Calculated properties

ZnCo6Zr5 (space group Immm) / r2SCAN / energy above hull: 30 meV/atom / cohesive energy: 5.13 eV/atom / states at Fermi level: 0.38 per eV per atom / unenhanced Sommerfeld coefficient: 10.8 mJ/(mol K²) / density: 7.73 g/cm³